Calculated properties

Compound  Symmetry  System  Functional  Remark  Surface energy σ [J/m2]
Cr$_5$Rh  P4/mmm  (110)-oriented surface, 8.0 Å thick layer  CHGNet 0.3.0 (machine-learned potential)  -  2.1
K7NaSn8O12  R3  (02-21) surface  DFT-r2SCAN  -  0.6
Ru$_2$AgCu$_3$  Amm2  (110)-oriented surface, 4.4 Å thick layer  PET-OMat-S (machine-learned potential)  -  1.2
Ti$_2$TaN$_3$  C2/m  (10$\bar{1}$)-oriented surface  DFT-r2SCAN  -  1.4
TmAcSc$_2$O$_6$  Pmc2$_1$  (010)-oriented surface  DFT-r2SCAN  -  1.2
La$_8$Al$_2$Ge  C2/m  (001)-oriented surface, 6.7 Å thick layer  DFT-HSE06  doubtful: it includes the strain energy of another functional's geometry  0.8
LaNiRhSn$_2$  P4/nmm  (100)-oriented surface, 6.6 Å thick layer  r²SCAN+rVV10  -  1.5
Sc6PTe3Se2  C2/m  (131) surface, ending in Sc over Sc4PTe3Se2  DFT-r2SCAN  -  0.6
HgXe$_{35}$  P$\bar{6}$m2  (21$\bar{3}$0)-oriented surface  r²SCAN+rVV10  -  0.1
Ti6Mo2Zn  C2/m  (010) surface, ending in Ti6Mo2Zn over Ti6Mo2Zn  DFT-r2SCAN  -  2.0
Rb$_2$LiTiCl$_6$  P$\bar{3}$m1  (10$\bar{1}$0)-oriented surface, 18.1 Å thick layer  MACE-MPA-0 (machine-learned potential)  -  0.1
Fe$_4$AlGeO$_8$  P2$_1$3  (201)-oriented surface  DFT-r2SCAN  may be polar  1.4
Bi$_8$NiAl$_7$(BO$_3$)$_{16}$  C2  (110)-oriented surface  DFT-r2SCAN  -  0.8
B$_2$TeO$_6$  P2$_1$/c  (001)-oriented surface  r²SCAN+D4  -  1.2
Ti6CO2  Pnnm  (001) surface, 17.8 Å film  DFT-HSE06  doubtful: it includes the strain energy of another functional's geometry  2.0
CuZr2N3  P63/mmc  (10-10) surface  DFT-r2SCAN  -  1.5